Computed values

crystal & space group & case & method & result \\
\hline
La$_3$Y$_2$LuO$_9$ & P3m1 & biaxially strained by -1.5% in the (10$\bar{1}$0) plane & DFT (PBEsol) & E$_{strain}$ 2.239 meV atom⁻¹; half-trace of the in-plane stress tensor (compression negative) -1.553 GPa \\
In$_3$AlNP$_3$ & Cm & [001]–[010] shear strain: +3.6% & r2SCAN meta-GGA & E$_{strain}$ 3.514 meV atom⁻¹; σ$_{shear}$ 1.473 GPa \\
ordered Hf$_{0.5}$Ti$_{1.5}$SiC$_3$ & P3m1 & biaxially strained by -0.75% in the (0001) plane & r2SCAN meta-GGA & E$_{strain}$ 1.540 meV atom⁻¹; half-trace of the in-plane stress tensor (compression negative) -2.638 GPa \\
Mn$_3$ZnC & Pm$\bar{3}$m & biaxially strained by +1.2% in the (110) plane & MACE-MPA-0 (machine-learned potential) & E$_{strain}$ 2.972 meV atom⁻¹; half-trace of the in-plane stress tensor (compression negative) 3.401 GPa \\
AlAsSiSe & P3m1 & -1% uniaxial strain along [11-20] & DFT-LDA & E$_{strain}$ 0.764 meV atom⁻¹; σ (uniaxial, tension positive) -1.053 GPa \\
Ca$_3$SnSe$_4$ & P4/mmm & biaxially strained by -1.6% in the (001) plane & DFT (PBEsol) & E$_{strain}$ 6.026 meV atom⁻¹; half-trace of the in-plane stress tensor (compression negative) -2.451 GPa \\
BaMgBiF & P4/nmm & biaxially strained by -1% in the (001) plane & r2SCAN+D3(BJ) & E$_{strain}$ 1.171 meV atom⁻¹; half-trace of the in-plane stress tensor (compression negative) -0.720 GPa \\
CuAg3Mo2Te8 & F222 & +1% biaxial strain in the (010) plane & rev-vdW-DF2 & E$_{strain}$ 1.035 meV atom⁻¹; half-trace of the in-plane stress tensor (compression negative) 0.561 GPa \\